crystal; space group; theory; result
Zr2NiAs; P21/m; r2SCAN; "EFG V_zz (Ni) -3.37 ×10²¹ V/m²; asymmetry parameter η of the Ni EFG tensor 0.29; magnitude of C_Q(Ni) 13.2 MHz; highest-frequency Ni NQR line 6.70 MHz; EFG V_zz (As) -1.70 ×10²¹ V/m²; asymmetry parameter η of the As EFG tensor 0.93"
Y5Cu2Sb; I4/mcm; r2SCAN; "EFG V_zz (Cu) 2.40 ×10²¹ V/m²; asymmetry parameter η of the Cu EFG tensor 0.29; magnitude of C_Q(Cu) 12.8 MHz; highest-frequency Cu NQR line 6.48 MHz; EFG V_zz (Sb) -3.15 ×10²¹ V/m²; asymmetry parameter η of the Sb EFG tensor 0.00"